DFT results

Compound & Symmetry & Functional & Result \\
\hline
zinc tin nitride (ZnSnN₂) & No. 187 & PBEsol & unit cell volume 51.32 Å³; number of formula units Z 1 \\
Ni₂Si₃P & No. 224 & PBE & unit cell volume 163.7 Å³; number of atoms in the cell 12 \\
InY₃O & No. 221 & MACE-MPA-0 (machine-learned potential) & unit cell volume (Z = 1) 112.2 Å³ \\
Bi₂Au₃NaK₂ & No. 160 & r2SCAN+rVV10 & unit cell volume (hexagonal axes) 679.4 Å³; number of atoms in the cell 24; volume per atom 28.31 Å³ \\